DFT results

GaInAg2Se4 [I-4], temperature: 900, bands: hse06, doping: 19 by Boltzmann transport with scattering in proportion to the density of states (r2SCAN's bands fitted to HSE06's, with spin-orbit coupling) => Seebeck coefficient with 10¹⁹ electrons per cm³ at 900 K, with scattering in proportion to the density of states -121 μV/K, Seebeck coefficient with 10¹⁹ holes per cm³ at 900 K, with scattering in proportion to the density of states 363 μV/K